Compound	Symmetry	Method	Remark	Lowest zone-center optical phonon frequency (negative if imaginary) [cm⁻¹]
rhombohedral AlV3O6	R3, #146	MACE-MPA-0 (machine-learned potential)	not the ground state	161.3